DFT results

At the r2SCAN+rVV10 level, SrSn2S3 [Imm2] shows a cell volume of 309.4 Å³ and a number of atoms in the cell of 12.

According to r2SCAN+rVV10, Nb2 O5 Sn2 [P21] has a cell volume V (72 atoms) of 1185 Å³.

According to r2SCAN+rVV10, F2 N1 Rb1 Sr2 [P-3m1] has a cell volume V of 116.7 Å³ and a number of atoms in the cell of 6.

According to DFT-PBEsol, TaNb2V2 [Cmcm] has a volume of the conventional unit cell (Z = 4) of 315.5 Å³ and a volume per atom of 15.78 Å³.

At the DFT-r2SCAN level, Ge1 Hf1 O4 [P63mc] shows a cell volume V (Z = 2) of 302.1 Å³ and a volume per atom of 25.17 Å³.

At the HSEsol level, Sc1 Sn2 [Cmcm] shows a unit cell volume of 272.8 Å³ and a number of atoms in the cell of 12.

At the DFT-HSE06 level, hexagonal lanthanum oxysulfide shows a conventional cell volume (Z = 1) of 98.40 Å³.

At the HISS level, As1 In4 N3 [P3m1] shows a unit cell volume (Z = 1) of 141.8 Å³.

According to r2SCAN+rVV10, chalcopyrite copper aluminum diselenide has a unit cell volume of 341.8 Å³ and a number of atoms in the cell of 16.

According to PET-MAD-S 1.6 (machine-learned potential), Ca2 Ge1 Si1 Sr2 [Pmn21] has a conventional cell volume (12 atoms) of 364.0 Å³.

At the DFT-r2SCAN level, Au3 Ba1 Sn4 [P4/mmm] shows a unit cell volume of 206.3 Å³, a number of atoms in the cell of 8 and a volume per atom of 25.79 Å³.

At the r2SCAN+D4 level, Hg2Cu3S5 [R3m] shows a unit cell volume (hexagonal axes, 30 atoms) of 597.9 Å³ and a volume per atom of 19.93 Å³.

According to SevenNet-l3i5 (machine-learned potential), Cs3 Cu1 S1 [P63/mmc] has a volume of the unit cell of 479.5 Å³ and a number of formula units Z of 2.

According to N12, As1 K1 Zn1 [P4/nmm] has a unit cell volume of 143.1 Å³ and a number of atoms in the cell of 6.

According to PET-OMAD-S (machine-learned potential), chalcopyrite silver gallium sulfide [I-42d] has a volume of the unit cell (Z = 4) of 335.4 Å³.

At the DFT-r2SCAN level, As1 Au1 Li2 [P63/mmc] shows a conventional cell volume (Z = 2) of 134.8 Å³.